{"formula": "Mn5Pd6Zn", "sg": "Immm", "xc": "r²SCAN", "principal EFG component V_zz at the Zn site [×10²¹ V/m²]": -0.93, "EFG asymmetry parameter η at the Zn site": 0.15, "abs(C_Q) for Zn [MHz]": 2.74, "position of the highest-frequency peak in the zinc NQR spectrum [MHz]": 0.817}
{"formula": "Zr6Sb2P", "sg": "P-62m, #189", "xc": "r²SCAN", "principal EFG component V_zz at the Sb site [×10²¹ V/m²]": 1.58, "EFG asymmetry parameter η at the Sb site": 0.00, "abs(C_Q) for Sb [MHz]": 20.8, "position of the highest-frequency peak in the antimony NQR spectrum [MHz]": 6.23, "principal EFG component V_zz at the P site [×10²¹ V/m²]": -2.40, "EFG asymmetry parameter η at the P site": 0.00}
{"formula": "Ca2Pt4InSn3", "sg": "P-4m2, #115", "xc": "r²SCAN", "principal EFG component V_zz at the Ca site [×10²¹ V/m²]": 0.74, "EFG asymmetry parameter η at the Ca site": 0.23, "abs(C_Q) for Ca [MHz]": 0.733, "position of the highest-frequency peak in the calcium NQR spectrum [MHz]": 0.156, "principal EFG component V_zz at the In site [×10²¹ V/m²]": -4.10, "EFG asymmetry parameter η at the In site": 0.00}
{"formula": "KEuSiS4", "sg": "P21/m", "xc": "r²SCAN", "principal EFG component V_zz at the K site [×10²¹ V/m²]": 0.84, "EFG asymmetry parameter η at the K site": 0.52, "abs(C_Q) for K [MHz]": 1.22, "position of the highest-frequency peak in the potassium NQR spectrum [MHz]": 0.639, "principal EFG component V_zz at the Si site [×10²¹ V/m²]": -1.08, "EFG asymmetry parameter η at the Si site": 0.91}
{"formula": "AgAu5Bi", "sg": "P4/mmm", "xc": "r²SCAN", "principal EFG component V_zz at the Bi site [×10²¹ V/m²]": 6.19, "EFG asymmetry parameter η at the Bi site": 0.00, "abs(C_Q) for Bi [MHz]": 63.2, "position of the highest-frequency peak in the bismuth NQR spectrum [MHz]": 10.5}
{"formula": "Rb2NbNiS4", "sg": "Fddd, #70", "xc": "r2SCAN+rVV10", "principal EFG component V_zz at the S site [×10²¹ V/m²]": 5.51, "EFG asymmetry parameter η at the S site": 0.21, "abs(C_Q) for S [MHz]": 9.25, "position of the highest-frequency peak in the sulfur NQR spectrum [MHz]": 4.66}
{"formula": "Ba2Ag3In4Al", "sg": "P-4m2, #115", "xc": "r²SCAN", "principal EFG component V_zz at the Ba site [×10²¹ V/m²]": 3.46, "EFG asymmetry parameter η at the Ba site": 0.43, "abs(C_Q) for Ba [MHz]": 19.7, "position of the highest-frequency peak in the barium NQR spectrum [MHz]": 10.2, "principal EFG component V_zz at the Al site [×10²¹ V/m²]": -1.10, "EFG asymmetry parameter η at the Al site": 0.00}
{"formula": "RhIr2Ga8", "sg": "C2/m, #12", "xc": "r²SCAN", "principal EFG component V_zz at the Rh site [×10²¹ V/m²]": -6.26, "EFG asymmetry parameter η at the Rh site": 0.66}
{"formula": "Ti2FeIr2AgAl2", "sg": "P-4m2", "xc": "r²SCAN", "principal EFG component V_zz at the Ti site [×10²¹ V/m²]": -0.73, "EFG asymmetry parameter η at the Ti site": 0.63, "abs(C_Q) for Ti [MHz]": 4.34, "position of the highest-frequency peak in the titanium NQR spectrum [MHz]": 0.891, "principal EFG component V_zz at the Fe site [×10²¹ V/m²]": -0.17, "EFG asymmetry parameter η at the Fe site": 0.00}
{"formula": "Na2GeBr4", "sg": "Pbam", "xc": "r2SCAN+rVV10", "principal EFG component V_zz at the Na site [×10²¹ V/m²]": 0.45, "EFG asymmetry parameter η at the Na site": 0.70, "abs(C_Q) for Na [MHz]": 1.13, "position of the highest-frequency peak in the sodium NQR spectrum [MHz]": 0.612, "principal EFG component V_zz at the Ge site [×10²¹ V/m²]": -1.79, "EFG asymmetry parameter η at the Ge site": 0.40}
{"formula": "Pb2MgIrO6", "sg": "P21/c", "xc": "r²SCAN", "principal EFG component V_zz at the Pb site [×10²¹ V/m²]": -7.74, "principal EFG component V_zz at the Mg site [×10²¹ V/m²]": -0.34, "EFG asymmetry parameter η at the Mg site": 0.76, "abs(C_Q) for Mg [MHz]": 1.62, "position of the highest-frequency peak in the magnesium NQR spectrum [MHz]": 0.447}
{"formula": "BaBeUS4", "sg": "P21/m, #11", "xc": "r²SCAN", "principal EFG component V_zz at the Ba site [×10²¹ V/m²]": -7.49, "EFG asymmetry parameter η at the Ba site": 0.72, "abs(C_Q) for Ba [MHz]": 42.7, "position of the highest-frequency peak in the barium NQR spectrum [MHz]": 23.1, "principal EFG component V_zz at the Be site [×10²¹ V/m²]": 0.037, "EFG asymmetry parameter η at the Be site": 0.57}
{"formula": "Zr2TiAgN", "sg": "P4/mmm", "xc": "r²SCAN", "principal EFG component V_zz at the Zr site [×10²¹ V/m²]": -11.6, "EFG asymmetry parameter η at the Zr site": 0.11, "abs(C_Q) for Zr [MHz]": 49.6, "position of the highest-frequency peak in the zirconium NQR spectrum [MHz]": 14.8, "principal EFG component V_zz at the Ti site [×10²¹ V/m²]": -9.13, "EFG asymmetry parameter η at the Ti site": 0.00}
{"formula": "TiSnBi", "sg": "Fddd, #70", "xc": "r²SCAN", "principal EFG component V_zz at the Ti site [×10²¹ V/m²]": -4.39, "EFG asymmetry parameter η at the Ti site": 0.43, "abs(C_Q) for Ti [MHz]": 26.2, "position of the highest-frequency peak in the titanium NQR spectrum [MHz]": 5.51, "principal EFG component V_zz at the Sn site [×10²¹ V/m²]": -28.2, "EFG asymmetry parameter η at the Sn site": 0.49}
{"formula": "PtCuAu", "sg": "I4mm, #107", "xc": "r²SCAN", "principal EFG component V_zz at the Cu site [×10²¹ V/m²]": -0.54, "EFG asymmetry parameter η at the Cu site": 0.00, "abs(C_Q) for Cu [MHz]": 2.87, "position of the highest-frequency peak in the copper NQR spectrum [MHz]": 1.43}
{"formula": "LiFeHP2O7", "sg": "P-1, #2", "xc": "r2SCAN+U", "principal EFG component V_zz at the Li site [×10²¹ V/m²]": -0.13, "EFG asymmetry parameter η at the Li site": 0.26, "abs(C_Q) for Li [MHz]": 0.126, "position of the highest-frequency peak in the lithium NQR spectrum [MHz]": 0.064, "principal EFG component V_zz at the Fe site [×10²¹ V/m²]": 15.0, "EFG asymmetry parameter η at the Fe site": 0.33}